Computed values

Formula & Symmetry & Theory & Remark & Result \\
\hline
ZrBe$_{5}$ & P6/mmm & r2SCAN & - & unit cell volume (6 atoms) 62.44 Å³; volume per atom 10.41 Å³ \\
Al$_{2}$Mg$_{2}$Se$_{5}$ & C2 & r2SCAN+rVV10 & - & volume of the conventional unit cell (Z = 4) 915.1 Å³ \\
Au$_{4}$Ca$_{3}$ & Pmma & PBE & - & unit cell volume (14 atoms) 350.1 Å³; volume per atom 25.01 Å³ \\
GaAg$_{16}$B$_{15}$Se$_{32}$ & I$\bar{4}$ & r2SCANh & - & unit cell volume 2474 Å³; number of atoms in the cell 128 \\
Cd$_{6}$S$_{5}$Se & P31m & PET-OMat-S (machine-learned potential) & - & unit-cell volume 321.1 Å³; number of formula units Z 1 \\
AlScN$_{2}$ & P3m1 & PBE & - & cell volume V 50.33 Å³; number of formula units Z 1 \\
GaCrMoTe4 & P3m1 & r2SCAN+rVV10 & - & cell volume (77 atoms) 1996 Å³; volume per atom 25.92 Å³ \\
GaZnCd$_{4}$ & P4/mmm & SevenNet-0 (machine-learned potential) & - & unit cell volume (Z = 1) 127.8 Å³ \\
GaMnNO & Pca2$_{1}$ & MACE-MPA-0 (machine-learned potential) & not the ground state & cell volume V (16 atoms) 207.6 Å³ \\
Fe2Pt3Ni2 & I4mm & PBEsol & - & cell volume V (14 atoms) 179.5 Å³ \\
SnNb$_{8}$ & Fmmm & r2SCAN & - & volume of the conventional unit cell 661.9 Å³; number of formula units Z 4; volume per atom 18.39 Å³ \\
MoI$_{2}$Cl & Amm2 & r2SCAN+rVV10 & - & volume of the conventional unit cell (Z = 4) 521.4 Å³; volume per atom 32.59 Å³ \\
Ni$_{3}$OF$_{5}$ & P2$_{1}$ & r2SCAN+U & - & unit cell volume (18 atoms) 198.5 Å³ \\
KNaRhH5 & Pmmm & r2SCAN & - & volume of the conventional unit cell 105.7 Å³; number of formula units Z 1 \\
Ge$_{3}$Sn$_{3}$Si$_{2}$ & Cm & GFN1-xTB (tight binding) & - & conventional cell volume 422.3 Å³; number of formula units Z 2; volume per atom 26.39 Å³ \\
orthorhombic SiAs2 & Pbam & r2SCAN+D4 & - & unit-cell volume (Z = 8) 562.6 Å³ \\